| Formula | Symmetry | Functional | Remark | Magnetic moment per formula unit [μB] |
|---|---|---|---|---|
| Fe6CoPtNi2 | P4mm | GGA-PBEsol | another spin order may be lower | 19.06 |
| Co₂RuAl₃ | P4/mmm, tetragonal | r²SCAN | - | 0.00 |
| Li₄Fe₄As₃Bi | P4mm, tetragonal | GGA-PBE | another spin order may be lower | 1.44 |
| CsCr₃Se₃S₂ | P2₁/m, monoclinic | GGA-PBE | - | 0.00 |